r2SCAN+U run on Ca3FeRhO6 (No. 167) finished: rms displacement at 298 K (O, c) = 0.081 Å, rms displacement at 298 K (O, perpendicular to c) = 0.087 Å
r²SCAN run on TiS (No. 62) finished: quadrupole coupling size (S) = 2.54 MHz, highest NQR line (S) = 1.27 MHz
r²SCAN run on K2IrO4 (No. 12) finished: hole mass (along b) = 6.6 m_e, hole mass (along c) = 8.9 m_e, hole mass (normal to the bc plane) = 26 m_e
r2SCAN+rVV10 run on film of tetragonal Si3Ge (110) [diamond structure (100)] on tetragonal ZnSnP2 (100), coincidence cell 2 finished: shortest distance across = 2.33 Å
r²SCAN run on Ag2CdSiS4 (Pmn21) finished: isochoric specific heat at 298 K = 0.368 J/(g K)
r2SCAN+D3(BJ) run on ZrS2O6 (No. 164), constrained to the ZrSe2O6 lattice finished: mean distance to the nearest neighbour = 1.601 Å, mean distance from the S site to its 3 nearest neighbours = 1.538 Å
HSE06 + spin-orbit coupling run on Bi2(CO3)3 (I213), electrons finished: Seebeck coefficient at 600 K (doping 1e+18 per cm³) = -710 μV/K, Seebeck coefficient at 600 K (doping 1e+19 per cm³) = -511 μV/K, Seebeck coefficient at 600 K (doping 1e+20 per cm³) = -314 μV/K, Seebeck coefficient at 600 K (doping 1e+21 per cm³) = -126 μV/K
r²SCAN run on Li4PdSnO6 (No. 5), 119Sn Mössbauer spectroscopy finished: isomer shift against CaSnO3 or SnO2 (Sn) = 0.30 mm/s, quadrupole splitting (Sn) = -0.29 mm/s, field gradient Vzz (Sn) = 3.42 ×10²¹ V/m², field gradient's asymmetry (Sn) = 0.32
r2SCAN+U run on CaCdFeF6 (No. 102) finished: nearest neighbours (Fe–F) = 2.03 Å, nearest neighbours (Cd–F) = 2.19 Å, nearest neighbours (Ca–F) = 2.22 Å
r2SCAN+U+rVV10 run on Cs3Tl3VBr8 (No. 166) finished: Neel temperature = 0.97 K, mean field temperature = 1.3 K, Curie Weiss temperature = -1.3 K, magnon bandwidth = 0.23 meV
r2SCAN+rVV10 run on Sr3Al2As4 (No. 15), temp. 300 K finished: lattice thermal conductivity (a) = 2.1 W/(m K), lattice thermal conductivity (b) = 2.2 W/(m K), lattice thermal conductivity (c) = 1.7 W/(m K)
r2SCAN with the gap of HSE06, with independent particles run on LiCu5Al6Si11P20Se4 (No. 1) finished: highest principal refractive index at 1310 nm = 3.07
r²SCAN run on Au4Sn3Sb (No. 139) finished: states at Fermi level with spin-orbit coupling = 0.46 per eV per atom
r²SCAN run on Sc4Bi2PSe (P2/m) finished: states at the Fermi level = 0.39 per eV per atom
HSE run on In2AlSb3 (No. 59), (010) face, 11.7 Å slab finished: theoretical band gap = 0.00 eV
r²SCAN run on (NH4)2NaAlF6 (No. 225) finished: field gradient Vzz (Na) = 0.00 ×10²¹ V/m², field gradient Vzz (Al) = 0.00 ×10²¹ V/m², field gradient Vzz (N) = 0.00 ×10²¹ V/m², field gradient Vzz (H) = 3.22 ×10²¹ V/m², field gradient's asymmetry (H) = 0.00, quadrupole coupling size (H) = 0.223 MHz